Ca₂Rh₃Cd [R-3m] was studied in HSE06, where its bulk elastic modulus equals 105 GPa.